[r²SCAN] In4GaP4Bi (space group No. 44): cell volume V (Z = 2) = 535.2 Å³
[SOGGA] AuCuGa2Te4 (space group No. 121): cell volume V = 444.3 Å³, number of atoms in the cell = 16, volume per atom = 27.77 Å³
[rigid-ion Morse (force field)] normal spinel Mg2TiO4 (space group Fd-3m): conventional cell volume = 605.4 Å³, number of atoms in the cell = 56
[MACE-MPA-0 (machine-learned potential)] In2Al3P5 (space group No. 166): cell volume V (hexagonal axes) = 542.9 Å³, number of formula units Z = 3
[r2SCAN+rVV10] RbNaPbO3 (space group No. 15): unit-cell volume (Z = 4) = 405.8 Å³
[r²SCAN] In3Ti2N5 (space group No. 139): volume of the conventional unit cell (20 atoms) = 230.8 Å³, volume per atom = 11.54 Å³
[PBE] K3NaLi2(BO3)2 (space group C2): unit cell volume = 381.6 Å³, number of formula units Z = 2, volume per atom = 13.63 Å³
[PET-MAD-S 1.6 (machine-learned potential)] HfIr6Sn (space group No. 38): volume of the unit cell = 738.5 Å³, number of formula units Z = 6
[PET-OMAD-S (machine-learned potential)] Ga5AlP6 (space group No. 156): unit cell volume = 242.1 Å³, number of formula units Z = 1
[r²SCAN] LiTiPtAl (space group No. 129): volume of the conventional unit cell = 120.3 Å³, number of atoms in the cell = 8, volume per atom = 15.03 Å³
[r²SCAN] GaMo4Te4Se4 (space group No. 216): volume of the unit cell (Z = 4) = 1239 Å³
[r2SCAN+rVV10] CrPS4 (space group C2/m): unit-cell volume = 484.0 Å³, number of atoms in the cell = 24
[rev-vdW-DF2] WAsBi (space group No. 139): conventional cell volume (Z = 4) = 268.9 Å³, volume per atom = 22.41 Å³
[r2SCAN+rVV10] NbTe2I2 (space group No. 2): unit cell volume (10 atoms) = 335.0 Å³, volume per atom = 33.50 Å³
[r²SCAN] Cu4MoW3O14 (space group No. 1): cell volume = 268.2 Å³, number of formula units Z = 1
[r²SCAN] Li2MgNi (space group No. 216): conventional cell volume (16 atoms) = 237.1 Å³
[MACE-MPA-0 (machine-learned potential)] bcc vanadium: cell volume (2 atoms) = 26.45 Å³
[r²SCAN] Mg3Al2B2 (space group No. 187): cell volume V (Z = 1) = 105.8 Å³, volume per atom = 15.12 Å³
[PET-OMAD-S (machine-learned potential)] SnPbGe2 (space group No. 115): volume of the conventional unit cell (Z = 1) = 120.4 Å³, volume per atom = 30.10 Å³
[PBEsol] InGaSc4N6 (space group No. 8): unit-cell volume (24 atoms) = 313.0 Å³
[PET-OMat-S (machine-learned potential)] zinc-blende aluminum arsenide: volume of the unit cell = 188.4 Å³, number of atoms in the cell = 8
[LDA] InGaAs2 (space group No. 156): cell volume V = 99.59 Å³, number of formula units Z = 1
[r²SCAN] calcium metaniobate (CaNb2O6) (space group No. 12): unit cell volume = 248.0 Å³, number of formula units Z = 2, volume per atom = 13.78 Å³
[r²SCAN] RbLi7O4 (space group P-43m): volume of the unit cell = 126.0 Å³, number of formula units Z = 1
[PET-MAD-S 1.6 (machine-learned potential)] ZnHgTe2 (space group No. 156): unit cell volume = 127.6 Å³, number of formula units Z = 1
[MACE-MPA-0 (machine-learned potential)] Mn5In (space group No. 65): unit cell volume (Z = 2) = 157.5 Å³
[r²SCAN] V2RuGe (space group No. 40): unit cell volume (16 atoms) = 212.3 Å³, volume per atom = 13.27 Å³
[PET-OMAD-S (machine-learned potential)] hexagonal close-packed rubidium: unit cell volume = 172.9 Å³, number of atoms in the cell = 2
[HSE06+D3(BJ)] AsS2 (space group No. 4): volume of the unit cell = 505.2 Å³, number of atoms in the cell = 24
[PBEsol+D3(BJ)] AgInBr4 (space group No. 14): unit cell volume = 325.7 Å³, number of atoms in the cell = 12, volume per atom = 27.14 Å³
[PET-OMat-S (machine-learned potential)] Fe2CoNi5 (space group No. 65): unit cell volume = 175.9 Å³, number of formula units Z = 2
[PBEsol] platinum (Pt) (space group No. 225): unit-cell volume (4 atoms) = 60.06 Å³, volume per atom = 15.01 Å³